Calculated properties

Calculations on MnSe2 in #194 with GGA-PBEsol (remark: not the ground state) yield a net magnetic moment of 2.88 μB per formula unit.

With HSE, we obtain for K2HgSnTe4 in #121 a net magnetic moment of 0.00 μB per formula unit.

With r2SCAN+rVV10, we obtain for monoclinic CuF2 a net magnetic moment of 0.00 μB per formula unit.

With GGA-PBEsol, we obtain for LiZnP in #186 a net magnetic moment of 0.00 μB per formula unit.

With r²SCAN, we obtain for LiZnAsS4 in #82 a net magnetic moment of 0.00 μB per formula unit.

Calculations on KFe2S3 in #63 with r²SCAN yield a net magnetic moment of 9.0 μB per formula unit.

With HSE, we obtain for CoNi2Cu3Al6 in #6 (remark: another spin order may be lower) a net magnetic moment of 1.04 μB per formula unit.

Calculations on Li2CuSb in #216 with GGA-PBE yield a net magnetic moment of 0.00 μB per formula unit.